crystal, symmetry, system, functional, result, measured
K2CoO2, P21/c, -, r2SCAN+U, heat capacity at constant volume (50 K) 33.5 J/(mol K); heat capacity at constant volume (100 K) 70.0 J/(mol K); heat capacity at constant volume (200 K) 98.0 J/(mol K); heat capacity at constant volume (298 K) 109.5 J/(mol K); heat capacity at constant volume (600 K) 120.0 J/(mol K); heat capacity at constant volume (1000 K) 123.0 J/(mol K), -
Al₂Hf₃Zn₇, R-3m, -, r2SCAN, E_above_hull 71 meV per atom; atomisation energy per atom 3.30 eV/atom; DOS at EF 0.35 per eV per atom; unenhanced Sommerfeld coefficient γ 10.0 mJ/(mol K²); theoretical density 9.17 g/cm³; formation energy with SOC -0.248 eV/atom, -
BF₇S, P2₁3, -, "a learned potential, harmonic, on a structure that the potential relaxed and DFT didn't", upper edge divided by lower edge of the lowest-frequency gap in the phonon spectrum computed with a machine-learning force field (1 without a gap) 1.14; zero-point energy from a machine-learned potential 81.1 meV per atom; vibrational entropy at 298 K by a learned potential 216.9 J/(mol K), -
Fe₃NPt, Pm-3m, -, r2SCAN, E_above_hull 0.0 meV per atom; atomisation energy per atom 5.11 eV/atom; DOS at EF 0.66 per eV per atom; unenhanced Sommerfeld coefficient γ 7.80 mJ/(mol K²); theoretical density 10.99 g/cm³; formation energy with SOC -0.210 eV/atom, -
Ag₂La₃N, Cmmm, -, r2SCAN, E_above_hull 18 meV per atom; atomisation energy per atom 4.39 eV/atom; DOS at EF 0.61 per eV per atom; unenhanced Sommerfeld coefficient γ 8.70 mJ/(mol K²); theoretical density 7.33 g/cm³, -
BBe₂Co₃, Cmcm, -, "r2SCAN, harmonic", band-edge frequency ratio f_upper/f_lower of the first phononic bandgap calculated with r2SCAN (1 if no gap exists) 1.37; r2SCAN-calculated energy of zero-point motion 68.9 meV per atom; DFT (r2SCAN) vibrational entropy at T = 298 K 105.0 J/(mol K); volumetric lattice heat capacity CV/V at 298 K from r2SCAN harmonic phonons 3.681 MJ/(m³·K), -
Ca4Al6O12Te, I-43m, -, "r2SCAN, harmonic", band-edge frequency ratio f_upper/f_lower of the first phononic bandgap calculated with r2SCAN (1 if no gap exists) 1.09; r2SCAN-calculated energy of zero-point motion 77.0 meV per atom; DFT (r2SCAN) vibrational entropy at T = 298 K 444 J/(mol K), -
Al₃Fe₂, I4/mmm, "(001) surface, 14.2 Å film", PBEsol+DMFT, Sommerfeld coefficient γ 11.375 mJ/(mol K²), -
tetragonal spinel Cr₂CuO₄, -, -, r2SCAN+U, heat capacity at constant volume (50 K) 14.0 J/(mol K); heat capacity at constant volume (100 K) 41.3 J/(mol K); heat capacity at constant volume (200 K) 95.9 J/(mol K); heat capacity at constant volume (298 K) 128.8 J/(mol K); heat capacity at constant volume (600 K) 161.0 J/(mol K); heat capacity at constant volume (1000 K) 169.4 J/(mol K), heat capacity 148.08 J/(mol K) (298 K)
Bi₃CaO₇, Pnma, -, r2SCAN, E_above_hull 112 meV per atom; atomisation energy per atom 4.04 eV/atom; DOS at EF 0.26 per eV per atom; unenhanced Sommerfeld coefficient γ 6.8 mJ/(mol K²); theoretical density 7.60 g/cm³; formation energy with SOC -1.293 eV/atom, -
CuAg2Au, I4/mmm, -, r2SCAN, E_above_hull 27 meV per atom; atomisation energy per atom 3.29 eV/atom; DOS at EF 0.27 per eV per atom; unenhanced Sommerfeld coefficient γ 2.52 mJ/(mol K²); theoretical density 12.44 g/cm³; formation energy with SOC -0.029 eV/atom, -
Co₂Cr, Cm, at 8 GPa, PBEsol+DMFT, Sommerfeld coefficient γ 14.115 mJ/(mol K²), -
YNiSn, Pnma, -, r2SCAN, E_above_hull 0.0 meV per atom; atomisation energy per atom 4.72 eV/atom; DOS at EF 0.52 per eV per atom; unenhanced Sommerfeld coefficient γ 3.69 mJ/(mol K²); theoretical density 7.28 g/cm³; formation energy with SOC -0.709 eV/atom, -
Sr2Pt4SnSi3, P-4m2, -, r2SCAN, E_above_hull 59 meV per atom; atomisation energy per atom 5.27 eV/atom; DOS at EF 0.39 per eV per atom; unenhanced Sommerfeld coefficient γ 9.2 mJ/(mol K²); theoretical density 9.90 g/cm³; formation energy with SOC -0.889 eV/atom, -
Pd₃Rb₂S₄, Fmmm, -, r2SCAN, vib. entropy (50 K) 56.7 J/(mol K); vib. entropy (100 K) 131.4 J/(mol K); vib. entropy (200 K) 246.6 J/(mol K); vib. entropy (298 K) 326.7 J/(mol K); vib. entropy (600 K) 477.9 J/(mol K); vib. entropy (1000 K) 590.4 J/(mol K), -
MnNiSi₂, P2₁, -, r2SCAN, E_above_hull 29 meV per atom; atomisation energy per atom 4.69 eV/atom; DOS at EF 0.18 per eV per atom; unenhanced Sommerfeld coefficient γ 1.68 mJ/(mol K²); theoretical density 6.26 g/cm³, -